First-principles data

crystal & symmetry & case & theory & adsorption energy of CO on a metal or metalloid ion [eV] & adsorption energy of H2O on a metal or metalloid ion [eV] & adsorption energy of CO on a metal or metalloid ion less that of H2O [eV] \\
\hline
Mo$_{2}$O$_{3}$(01$\bar{1}$2) & R$\bar{3}$c, rhombohedral & on: cation & r2SCAN+U & -1.16 & -1.37 & 0.21 \\